DFT results

DFT-r2SCAN run on cubic V2WMo (Fm-3m) finished: wavelength (dip in reflectance) = 400 nm, reflectance (dip in reflectance) = 54 %
r²SCAN+D3(BJ)-ATM run on orthorhombic FrAuSe (Cmcm) finished: theoretical band gap = 1.67 eV
TM run on B1 USb (001), 9.1 Å film finished: density of states within about 0.2 eV of the Fermi level = 1.857 states/eV per atom, spin polarisation near the Fermi level = 78.87 %, largest spin moment on one atom = 2.488 μB
DFT-r2SCAN run on NaPd2S3 (P-3m1) finished: distance to the next valence band = 0.00 eV
DFT-r2SCAN run on hexagonal Zr2Mn3Al (P63/mmc) finished: unscreened plasma energy of free electrons = 1.96 eV, lowest plasmon = 16.33 eV, plasmonic quality −ε1/ε2 at 633 nm = 0.12, sunlight absorbed by an opaque piece = 42 %, daylight through a 10 nm film = 22 %, mean interband ε2 from 800 to 2500 nm = 42
DFT-r2SCAN run on RaH2SiP4O14 (P-1) finished: electrons per atom (filled shells, O 2p) = 5.1, band centre from the valence band top (filled shells, O 2p) = -2.84 eV
r²SCAN+rVV10 run on monoclinic TlMn2Se4 (P2/m) finished: states at the Fermi level = 0.39 per eV per atom
DFT-r2SCAN run on tetragonal BaZn2GaGe (I4mm) finished: reflectance (450 nm) = 54 %, reflectance (550 nm) = 49 %, reflectance (633 nm) = 47 %, reflectance (650 nm) = 47 %
r²SCAN+U+rVV10 run on monoclinic KSrCuBr5 (C2/c) finished: mean Bader charge (K) = 0.87 e, mean Bader charge (Sr) = 1.59 e, mean Bader charge (Cu) = 0.84 e, mean Bader charge (Br) = -0.66 e
PBEsol on HSE06 bands run on orthorhombic GeS (Pnma), holes finished: drift mobility at 300 K (a) = 26 cm²/(V s), drift mobility at 300 K (b) = 11 cm²/(V s), drift mobility at 300 K (c) = 9.5 cm²/(V s)
DFT-r2SCAN run on Ba2Zn (Amm2) finished: energy of formation = -0.06 eV/atom
DFT-HSE06 run on tetragonal CaMn2P2 (101) (I4/mmm), terminated by P over Mn, from the bulk band edges finished: surface ionization energy = 5.18 eV
DFT-r2SCAN run on NiGaAl (Pnma) finished: electrons per atom (filled shells, Ni 3d) = 8.9, band centre from the Fermi level (filled shells, Ni 3d) = -2.55 eV, electrons per atom (filled shells, Ga 4s) = 1.1, band centre from the Fermi level (filled shells, Ga 4s) = -7.14 eV, electrons per atom (filled shells, Ga 4p) = 2.3, band centre from the Fermi level (filled shells, Ga 4p) = -3.78 eV
RPBE run on monoclinic Th2Ir2Pt4Ga (001) (C2/m) finished: adsorption energy of H by RPBE = -0.20 eV, adsorption energy of CH3 by RPBE = 1.16 eV, adsorption energy of H less that of CH3 by RPBE = -1.36 eV
DFT-r2SCAN run on monoclinic PdP2O7 (P21/c) (remark: without LO-TO splitting) finished: top optical phonon = 1173 cm-1
DFT-r2SCAN run on monoclinic Sc2Rh2Ga3Ge (Cm) finished: colour CIELAB (L*) = 74, colour CIELAB (a*) = 7, colour CIELAB (b*) = 0.00, colour CIELAB (C*) = 7
r²SCAN+rVV10 run on monoclinic ZrNbTe4 (C2/m) finished: energy of formation = -0.76 eV/atom
r²SCAN+rVV10 run on monoclinic Y2MgTe4 (C2/m), at 300 K finished: median free path (heat carriers) = 27 nm, median speed (heat carriers) = 1.8 km/s, median lifetime (heat carriers) = 14 ps
DFT-r2SCAN run on tetragonal BaMg4Sn3 (P4/mmm) finished: reflectance (450 nm) = 60 %, reflectance (550 nm) = 54 %, reflectance (633 nm) = 50 %, reflectance (650 nm) = 49 %
DFT-r2SCAN run on tetragonal BaSrCa2Ni (P4/mmm) finished: shear modulus = 11.3 GPa, Young's modulus = 28.7 GPa, Poisson ratio = 0.27, density = 3.03 g/cm³, hydrostatic bulk modulus = 20.5 GPa, universal anisotropy index = 0.07
r²SCAN + spin-orbit coupling run on monoclinic Ca2ZnMoO6 (P21/c), hole-type charge carriers finished: Seebeck coefficient at 900 K (doping 1e+18 per cm³) = 873 μV/K, Seebeck coefficient at 900 K (doping 1e+19 per cm³) = 674 μV/K, Seebeck coefficient at 900 K (doping 1e+20 per cm³) = 476 μV/K, Seebeck coefficient at 900 K (doping 1e+21 per cm³) = 277 μV/K
r²SCAN+rVV10 run on orthorhombic Ca5Se4S (Immm) finished: bulk over shear modulus = 1.44, longitudinal sound speed = 5.44 km/s, transverse sound speed = 3.26 km/s, mean sound speed = 3.61 km/s, Debye temperature = 367 K, minimum lattice thermal conductivity = 0.77 W/(m K)
HSE06 + spin-orbit coupling run on cubic Nb3Sb2Te5 (I-43m) finished: undoped Seebeck coefficient with scattering by density of states (600 K) = -675 μV/K, undoped Seebeck coefficient with scattering by density of states (900 K) = -287 μV/K
r²SCAN+rVV10 with HSE06 band edges run on hexagonal CdSe (11-20) contacted by cubic Th (110) (remark: this method failed a lab check: a barrier's change between two metals on one substrate) finished: electron barrier = -0.27 eV, hole barrier = 1.73 eV